First-principles data

## monoclinic AlNbO4 (C2/m, No. 12), vanadium atom occupying a Nb lattice site
HSE results
transition level ε(0/1−) measured from the VBM: 3.07 eV
transition level ε(0/1−) measured down from the CBM: 2.05 eV